formula, symmetry, method, result
Al9Ca2Sr3, R-3m, r²SCAN, ρ (I ∥ a) at room temperature 26 micro-ohm cm; resistivity parallel to c at room temperature 170 micro-ohm cm
PdMgLaGe2, I-4m2, r²SCAN, ρ (I ∥ a) at room temperature 18 micro-ohm cm; resistivity parallel to c at room temperature 26 micro-ohm cm
Ti5Si3C, P63/mcm, r²SCAN, ρ (I ∥ a) at room temperature 89 micro-ohm cm; resistivity parallel to c at room temperature 37 micro-ohm cm
In3Pt2PdY3, P-62m, PBEsol with spin–orbit coupling, ρ (I ∥ a) at room temperature 62 micro-ohm cm; resistivity parallel to c at room temperature 23 micro-ohm cm
cuprostibite (Cu2Sb), -, r²SCAN, ρ (I ∥ a) at room temperature 8.8 micro-ohm cm; resistivity parallel to c at room temperature 11 micro-ohm cm
La2RhIrB2N2, P-4m2, PBEsol with spin–orbit coupling, ρ (I ∥ a) at room temperature 22 micro-ohm cm; resistivity parallel to c at room temperature 24 micro-ohm cm
Zn2EuAs2, P-3m1, GGA-PBEsol, ρ (I ∥ a) at room temperature 27 micro-ohm cm; resistivity parallel to c at room temperature 100 micro-ohm cm
Mg2Zr3Pd3, P63/mcm, r²SCAN, ρ (I ∥ a) at room temperature 160 micro-ohm cm; resistivity parallel to c at room temperature 83 micro-ohm cm
Ga2Mn, P4/mmm, GGA-PBEsol, ρ (I ∥ a) at room temperature 25 micro-ohm cm; resistivity parallel to c at room temperature 34 micro-ohm cm
Ca3Mg4In4, Immm, r²SCAN, ρ (I ∥ a) at room temperature 26 micro-ohm cm; 300 K resistivity in the b direction 37 micro-ohm cm; resistivity parallel to c at room temperature 41 micro-ohm cm
Zn11Pr3, Immm, r²SCAN, ρ (I ∥ a) at room temperature 44 micro-ohm cm; 300 K resistivity in the b direction 110 micro-ohm cm; resistivity parallel to c at room temperature 77 micro-ohm cm
Cd3Sc, P63/mmc, r²SCAN, ρ (I ∥ a) at room temperature 19 micro-ohm cm; resistivity parallel to c at room temperature 19 micro-ohm cm